Compound & Space group & Functional & Result \\
\hline
rhombohedral Fe$_6$Si & R$\bar{3}$m, #166 & PBEsol & conventional cell volume (hexagonal axes) 225.5 Å³; number of formula units Z 3; volume per atom 10.74 Å³ \\
orthorhombic ZnMgTe$_2$ & Pmn2$_1$, #31 & r2SCAN+rVV10 & cell volume V 245.5 Å³; number of formula units Z 2; volume per atom 30.69 Å³ \\
monoclinic AlSc$_2$Sb$_3$O$_{12}$ & P2$_1$/c, #14 & r2SCAN+rVV10 & unit cell volume (Z = 2) 403.9 Å³ \\
marcasite-type ruthenium diarsenide & Pnnm, #58 & PBE & unit-cell volume (6 atoms) 103.0 Å³; volume per atom 17.17 Å³ \\